Computed values

Within r2SCAN+rVV10, F-43m AlP(110) on I-42d ZnGeAs2(110) (remark: not checked against measurements) is found to have a valence band lineup (AlP measured from ZnGeAs2) of -1.22 eV and a conduction band lineup (AlP measured from ZnGeAs2) of 0.07 eV.
Within r2SCAN+rVV10, for its lowest face, Sc3Sb2Se (Immm, #71) is found to have a surface energy γ of 0.69 J/m² and a WF of 3.70 eV.
Within r2SCAN with HSE06 band edges, a Mn_Nb center in sulvanite copper niobium sulfide (P-43m, #215) is found to have a PL band width W(300 K) for hole capture by the -1 state of 0.23 eV.
Within DFT-r2SCAN, Li2BaMg(PO4)2 (P-3) (remark: without LO-TO splitting) is found to have an ω_max(Γ) of 1079 cm-1.
Within DFT-r2SCAN, BaAlGe (barium aluminum germanide) (P-6m2, #187) is found to have a square root of the c-axis mean-square displacement (MSD) of Ba at 298 K of 0.103 angstrom, an rms displacement of Ba perpendicular to c at 298 K of 0.101 angstrom, a square root of the c-axis mean-square displacement (MSD) of Al at 298 K of 0.265 angstrom, an rms displacement of Al perpendicular to c at 298 K of 0.087 angstrom, a square root of the c-axis mean-square displacement (MSD) of Ge at 298 K of 0.172 angstrom and an rms displacement of Ge perpendicular to c at 298 K of 0.084 angstrom.
the Ca-La-In compound CaLaIn (P3m1, #156) was studied in DFT-r2SCAN, where its absorption cross section per unit volume of a small sphere in water from 400 to 700 nm equals 23 μm²/μm³ and its absorption cross section per unit volume of a small sphere in water from 700 to 1350 nm equals 5.4 μm²/μm³.
K2ZnO(O2) (Cmc21, #36) was studied in DFT-r2SCAN, where its E_form equals -1.2 eV/atom.
Within DFT-r2SCAN, the (111) facet of Zr4Pt2C (zirconium platinum carbide) (Fd-3m, #227) is found to have a γ_surf of 1.9 J/m².
the fcc Pt(111)/trigonal GeO2(10-11) contact was studied in r2SCAN+rVV10 with HSE06 band edges (remark: this method failed a lab check: a barrier's change between two metals on one substrate), where its φ_Bn equals 2.01 eV and its φ_Bp equals 3.42 eV.
the Pt-Rh-Cu compound PtRhCu10 (C2/m, #12) was studied in DFT-HSE06, where its mean atomic volume equals 12 Å³ per atom.
Within DFT-r2SCAN, the Y-Ni-Ga compound Y2Ni2Ga (Immm, #71) is found to have an unscreened Drude ħω_p of 3.94 eV, a smallest principal Drude plasma energy ħω_p of 2.67 eV, a lowest plasmon energy ħω_pl of 13.86 eV, a −ε_1/ε_2 at 633 nm of 0.03, a fraction of incident sunlight absorbed by an opaque specimen of 41 % and a fraction of daylight transmitted by a 10-nm-thick film of 25 %.
the Ta-V-W-Cr compound Ta2V2WCr (P4mm, #99) was studied in DFT-r2SCAN (remark: without LO-TO splitting), where its ω_max(Γ) equals 300 cm-1.
Within r2SCAN+rVV10, In2Sn2S3 (indium tin sulfide) (C2/c, #15) is found to have an unscreened plasma frequency of 0.56 eV, a r.m.s. Fermi speed of 3.51 ×10⁵ m/s, a product of resistivity and mean free path of 654 ×10⁻¹⁶ Ω m², a ħω_p,min of 0.43 eV, a largest principal plasma frequency of 0.72 eV and a product of resistivity and electron mean free path along the most favourable axis of 460 ×10⁻¹⁶ Ω m².
the Cr-Ru-Rh compound CrRuRh2 (Pmm2, #25) was studied in DFT-r2SCAN, where its chromium 3d density of states at the Fermi energy per eV per chromium atom equals 0.69, its ruthenium 4d density of states at the Fermi energy per eV per ruthenium atom equals 1.02 and its rhodium 4d density of states at the Fermi energy per eV per rhodium atom equals 0.65.
ZrTe2 (C2/m) was studied in DFT-PBEsol, where its mean atomic volume equals 26 Å³ per atom.
Within DFT-HSE06, AgAlSnSe4 (silver aluminum tin selenide) (I-4, #82) is found to have a theoretical band gap of 2.1 eV. In experiments on AgAlSnSe4 (tetragonal), the band gap is 1.85 eV.